Calculated properties

Cs3(PF6)2Br (space group R-3c) by r2SCAN+rVV10 -> magnetic moment 0.00 μB per formula unit
FeCoNi2 (space group F-43m) by r²SCAN -> magnetic moment 6.11 μB per formula unit
Zr2AsTe (space group P63/mmc) by r²SCAN -> magnetic moment 0.00 μB per formula unit
GdLu3O6 (space group Ibca) by r²SCAN (remark: the magnetic order is undecided) -> magnetic moment 7.0 μB per formula unit
La5Re3NiO16 (space group P-1) by r²SCAN -> magnetic moment 0.00 μB per formula unit
Mg2Zr7Pt (space group P4/mmm) by r²SCAN -> magnetic moment 0.00 μB per formula unit
Ga2SiN3 (space group Pnnm) by r²SCAN -> magnetic moment 0.00 μB per formula unit
NbCo (space group Cmcm) by r²SCAN -> magnetic moment 0.00 μB per formula unit
EuCuIn4 (space group Cmcm) by r²SCAN -> magnetic moment 0.00 μB per formula unit
Sr4PtO6 (space group Cmce) by r²SCAN -> magnetic moment 0.00 μB per formula unit
PbZrS3 (space group Pnma) by r²SCAN -> magnetic moment 0.00 μB per formula unit
ZnBe4Se5 (space group R3m) by r²SCAN -> magnetic moment 0.00 μB per formula unit
Fr2LiCoF6 (space group C2/m) by r2SCAN+U -> magnetic moment 0.00 μB per formula unit
Rb3K2Mn3O6 (space group I-42d) by r²SCAN (remark: another spin order may be lower) -> magnetic moment 14.0 μB per formula unit
BaTa2O6 (space group Cmcm) by r²SCAN -> magnetic moment 0.00 μB per formula unit
CuSiS3 (space group C2/m) by r2SCAN+rVV10 (remark: another spin order may be lower) -> magnetic moment 0.90 μB per formula unit
NiAu2F8 (space group P21/c) by r2SCAN+U -> magnetic moment 0.00 μB per formula unit
Ti2Te2O5F5 (space group P21/m) by r2SCAN+U+rVV10 -> magnetic moment 1.00 μB per formula unit
SrZnSbF (space group P4/nmm) by r2SCAN+rVV10 -> magnetic moment 0.00 μB per formula unit
BaLaRuO4 (space group I4mm) by PBEsol+SOC -> magnetic moment 0.50 μB per formula unit
NaGa4F12 (space group Im-3) by r²SCAN -> magnetic moment 0.00 μB per formula unit
shandite Co3Sn2S2 by BLYP -> magnetic moment 1.01 μB per formula unit
Cs2MnAuS4 (space group Amm2) by r2SCAN+rVV10 -> magnetic moment 0.00 μB per formula unit
Na2PdO3 (space group C2/m) by r²SCAN -> magnetic moment 0.00 μB per formula unit